Simulation summary

La2Ir3PtAs4 (P-4m2)
functional: DFT-r2SCAN
La 5d partial density of states at the Fermi level per eV per La atom: 0.43
La 4f partial density of states at the Fermi level per eV per La atom: 0.10
Ir 5d partial density of states at the Fermi level per eV per Ir atom: 0.50
Pt 5d partial density of states at the Fermi level per eV per Pt atom: 0.47
As 4s partial density of states at the Fermi level per eV per As atom: 0.047
As 4p partial density of states at the Fermi level per eV per As atom: 0.26

Sc3InSn2 (C2/c)
functional: DFT-r2SCAN
Sc 3d partial density of states at the Fermi level per eV per Sc atom: 0.96
In 5s partial density of states at the Fermi level per eV per In atom: 0.028
In 5p partial density of states at the Fermi level per eV per In atom: 0.60
Sn 5s partial density of states at the Fermi level per eV per Sn atom: 0.027
Sn 5p partial density of states at the Fermi level per eV per Sn atom: 0.36

Hg2SnGeAs4 (I-4)
functional: r2SCAN+rVV10
Hg 5d partial density of states at the Fermi level per eV per Hg atom: 0.001
Sn 5s partial density of states at the Fermi level per eV per Sn atom: 0.00
Sn 5p partial density of states at the Fermi level per eV per Sn atom: 0.001
Ge 4s partial density of states at the Fermi level per eV per Ge atom: 0.00
Ge 4p partial density of states at the Fermi level per eV per Ge atom: 0.00
As 4s partial density of states at the Fermi level per eV per As atom: 0.00

Lu2CH2 (P-3m1)
functional: DFT-r2SCAN
Lu 5d partial density of states at the Fermi level per eV per Lu atom: 0.16
Lu 4f partial density of states at the Fermi level per eV per Lu atom: 0.002
C 2p partial density of states at the Fermi level per eV per C atom: 0.037
H 1s partial density of states at the Fermi level per eV per H atom: 0.013

Y5Ir19P12 (P-62m)
functional: DFT-r2SCAN
Y 4d partial density of states at the Fermi level per eV per Y atom: 0.37
Ir 5d partial density of states at the Fermi level per eV per Ir atom: 0.43
P 3p partial density of states at the Fermi level per eV per P atom: 0.15

Ba6PtAs2N (P21/c)
functional: r2SCAN+rVV10
Ba 5d partial density of states at the Fermi level per eV per Ba atom: 0.092
Pt 5d partial density of states at the Fermi level per eV per Pt atom: 0.008
As 4s partial density of states at the Fermi level per eV per As atom: 0.005
As 4p partial density of states at the Fermi level per eV per As atom: 0.028
N 2p partial density of states at the Fermi level per eV per N atom: 0.038

La2MnPd9 (P4/mmm)
functional: DFT-r2SCAN
La 5d partial density of states at the Fermi level per eV per La atom: 0.42
La 4f partial density of states at the Fermi level per eV per La atom: 0.026
Mn 3d partial density of states at the Fermi level per eV per Mn atom: 0.20
Pd 4d partial density of states at the Fermi level per eV per Pd atom: 0.38

SrIrInSn (R3m)
functional: DFT-r2SCAN
Sr 4d partial density of states at the Fermi level per eV per Sr atom: 0.36
Ir 5d partial density of states at the Fermi level per eV per Ir atom: 0.51
In 5s partial density of states at the Fermi level per eV per In atom: 0.038
In 5p partial density of states at the Fermi level per eV per In atom: 0.40
Sn 5s partial density of states at the Fermi level per eV per Sn atom: 0.044
Sn 5p partial density of states at the Fermi level per eV per Sn atom: 0.37

Pt6AuSn (P4/mmm)
functional: DFT-r2SCAN
Pt 5d partial density of states at the Fermi level per eV per Pt atom: 1.08
Au 5d partial density of states at the Fermi level per eV per Au atom: 0.40
Sn 5s partial density of states at the Fermi level per eV per Sn atom: 0.26
Sn 5p partial density of states at the Fermi level per eV per Sn atom: 0.12

YRh7 (Fm-3m)
functional: DFT-r2SCAN
Y 4d partial density of states at the Fermi level per eV per Y atom: 0.11
Rh 4d partial density of states at the Fermi level per eV per Rh atom: 0.92

Ti5VRu6 (Immm)
functional: DFT-r2SCAN
Ti 3d partial density of states at the Fermi level per eV per Ti atom: 0.29
V 3d partial density of states at the Fermi level per eV per V atom: 0.95
Ru 4d partial density of states at the Fermi level per eV per Ru atom: 0.16

Ag3Zn2Ga2 (C2/m)
functional: DFT-r2SCAN
Ag 4d partial density of states at the Fermi level per eV per Ag atom: 0.049
Zn 3d partial density of states at the Fermi level per eV per Zn atom: 0.009
Ga 4s partial density of states at the Fermi level per eV per Ga atom: 0.092
Ga 4p partial density of states at the Fermi level per eV per Ga atom: 0.41

La5CoIrAu2 (Cmc2_1)
functional: DFT-r2SCAN
La 5d partial density of states at the Fermi level per eV per La atom: 0.88
La 4f partial density of states at the Fermi level per eV per La atom: 0.094
Co 3d partial density of states at the Fermi level per eV per Co atom: 0.45
Ir 5d partial density of states at the Fermi level per eV per Ir atom: 0.18
Au 5d partial density of states at the Fermi level per eV per Au atom: 0.044

V12IrGe3 (Pmmm)
functional: DFT-r2SCAN
V 3d partial density of states at the Fermi level per eV per V atom: 1.21
Ir 5d partial density of states at the Fermi level per eV per Ir atom: 0.38
Ge 4s partial density of states at the Fermi level per eV per Ge atom: 0.016
Ge 4p partial density of states at the Fermi level per eV per Ge atom: 0.15

Ni6SnSb (Pmm2)
functional: DFT-r2SCAN
Ni 3d partial density of states at the Fermi level per eV per Ni atom: 0.67
Sn 5s partial density of states at the Fermi level per eV per Sn atom: 0.049
Sn 5p partial density of states at the Fermi level per eV per Sn atom: 0.27
Sb 5s partial density of states at the Fermi level per eV per Sb atom: 0.052
Sb 5p partial density of states at the Fermi level per eV per Sb atom: 0.30

Pd2TiTe6 (C2/m)
functional: r2SCAN+rVV10
Pd 4d partial density of states at the Fermi level per eV per Pd atom: 0.38
Ti 3d partial density of states at the Fermi level per eV per Ti atom: 0.98
Te 5s partial density of states at the Fermi level per eV per Te atom: 0.017
Te 5p partial density of states at the Fermi level per eV per Te atom: 0.53

NbCu3 (Pmmn)
functional: DFT-r2SCAN
Nb 4d partial density of states at the Fermi level per eV per Nb atom: 0.71
Cu 3d partial density of states at the Fermi level per eV per Cu atom: 0.088

Pd2SnSb (P-6m2)
functional: DFT-r2SCAN
Pd 4d partial density of states at the Fermi level per eV per Pd atom: 0.20
Sn 5s partial density of states at the Fermi level per eV per Sn atom: 0.077
Sn 5p partial density of states at the Fermi level per eV per Sn atom: 0.31
Sb 5s partial density of states at the Fermi level per eV per Sb atom: 0.051
Sb 5p partial density of states at the Fermi level per eV per Sb atom: 0.49

Ni3Cu (Pmm2)
functional: DFT-r2SCAN
Ni 3d partial density of states at the Fermi level per eV per Ni atom: 1.01
Cu 3d partial density of states at the Fermi level per eV per Cu atom: 0.17

La2SbS5 (Pbam)
functional: DFT-r2SCAN
La 5d partial density of states at the Fermi level per eV per La atom: 0.033
La 4f partial density of states at the Fermi level per eV per La atom: 0.034
Sb 5s partial density of states at the Fermi level per eV per Sb atom: 0.32
Sb 5p partial density of states at the Fermi level per eV per Sb atom: 0.015
S 3p partial density of states at the Fermi level per eV per S atom: 0.20

TiRh5 (Cmmm)
functional: DFT-r2SCAN
Ti 3d partial density of states at the Fermi level per eV per Ti atom: 0.56
Rh 4d partial density of states at the Fermi level per eV per Rh atom: 1.04

VSiP (C2/m)
functional: DFT-r2SCAN
V 3d partial density of states at the Fermi level per eV per V atom: 0.47
Si 3p partial density of states at the Fermi level per eV per Si atom: 0.034
P 3p partial density of states at the Fermi level per eV per P atom: 0.031

Ti5Sb (P-62m)
functional: DFT-r2SCAN
Ti 3d partial density of states at the Fermi level per eV per Ti atom: 1.06
Sb 5s partial density of states at the Fermi level per eV per Sb atom: 0.018
Sb 5p partial density of states at the Fermi level per eV per Sb atom: 0.18

PrCoGa (Pnma)
functional: DFT-r2SCAN
Pr 5d partial density of states at the Fermi level per eV per Pr atom: 0.54
Co 3d partial density of states at the Fermi level per eV per Co atom: 0.57
Ga 4s partial density of states at the Fermi level per eV per Ga atom: 0.018
Ga 4p partial density of states at the Fermi level per eV per Ga atom: 0.40